* Lu₂Ca₃Ge₅ in Pnma: DFT (r2SCAN) cell volume V (Z = 4) 919.2 Å³
* zincblende GaSb: DFT (PBEsol) cell volume (8 atoms) 228.2 Å³